OF7P in No. 1 | r2SCANh | net magnetization 0.00 μB/atom
CoSi2 in I4/mcm, at 3 GPa | DFT-HSE06 | lowest ω_opt(Γ) (< 0 if imaginary) 202.6 cm⁻¹